First-principles data

Q: What does PBEsol give for PdPtSi in P63mc?
A: The cell volume V is 88.82 Å³ and the number of atoms in the cell is 6.

Q: What does r2SCAN give for rhombohedral Bi6CrO12 in R-3?
A: The unit cell volume (hexagonal axes) is 836.2 Å³ and the number of atoms in the cell is 57.

Q: What does r2SCAN give for rhombohedral La2Fe17 in R-3m?
A: The conventional cell volume (hexagonal axes) is 820.8 Å³ and the number of formula units Z is 3.

Q: What does HSE06 give for cubic TaAl3 in Fm-3m?
A: The conventional cell volume is 260.1 Å³, the number of atoms in the cell is 16 and the volume per atom is 16.26 Å³.